Calculated properties

* Hf₂NiP [P2₁/m]: DFT (r2SCAN) optical absorption per unit volume of a small spherical particle in water between 400 and 700 nm 15 μm²/μm³, optical absorption per unit volume of a small spherical particle in water between 700 and 1350 nm 6.8 μm²/μm³